First-principles data

Crystal & Symmetry & Method & Total DOS at the Fermi energy calculated with SOC [per eV per atom] & E$_{coh}$ (SOC) [eV atom⁻¹] \\
\hline
AlCr$_{4}$Ta & F-43m & r²SCAN & 0.42 & 4.11 \\